r²SCAN+rVV10 gives In2Te5(I) (Cc, #9) (600 K) a 50% thermal conductivity accumulation frequency at 100 nm grain size of 29 1/cm and a 90% thermal conductivity accumulation frequency at 100 nm grain size of 68 1/cm.
DFT-r2SCAN gives triclinic Al1 H1 Na2 O9 Si3 (P-1, #2) (300 K) a 50% thermal conductivity accumulation frequency at 100 nm grain size of 72 1/cm and a 90% thermal conductivity accumulation frequency at 100 nm grain size of 428 1/cm.
DFT-r2SCAN predicts that rhombohedral magnesium nickel chromium sulfide Mg2NiCr3S8 (R-3m, #166) (600 K) has a 50% thermal conductivity accumulation frequency at 100 nm grain size of 72 1/cm and a 90% thermal conductivity accumulation frequency at 100 nm grain size of 202 1/cm.
DFT-r2SCAN predicts that Nb2FePtSn2 (I-42d) (at 600 K) has a 50% thermal conductivity accumulation frequency at 100 nm grain size of 68 1/cm and a 90% thermal conductivity accumulation frequency at 100 nm grain size of 189 1/cm.